1. SrMnSiTe4 (#82): DFT-PBEsol magnetic moment 0.00 μB per formula unit
2. CuAu2F8 (#2): r2SCAN+rVV10 net moment per formula unit 1.00 μB
3. Ga5Ge3 (P-1): DFT (r2SCAN) total magnetic moment 0.00 μB per formula unit
4. Hf4Fe3Ir (#123): vdW-DF-cx (remark: another spin order may be lower) magnetic moment per formula unit 0.81 μB
5. beta-Ag2Te: DFT (r2SCAN) total magnetic moment per formula unit 0.00 μB
6. Li2Nb5C3 (R-3m): r2SCAN+rVV10 net magnetic moment 0.00 μB per formula unit
7. Cs2CuH4F10 (#14): DFT (r2SCAN) magnetic moment 1.00 μB/formula unit
8. gillespite I (BaFeSi4O10): optB86b-vdW (remark: in its own antiferromagnetic order) net magnetic moment 0.00 μB per formula unit
9. SrMgSb2 (P4/nmm): DFT (r2SCAN) net magnetic moment 0.00 μB/formula unit
10. CuHg2GaS4 (#82): hybrid DFT (HSE06) magnetic moment 0.00 μB/formula unit
11. MgCuGaSn3As6 (#111): r2SCAN+rVV10 magnetic moment 0.00 μB per formula unit
12. MgZn3O4 (#8): DFT (r2SCAN) net magnetic moment 0.00 μB/formula unit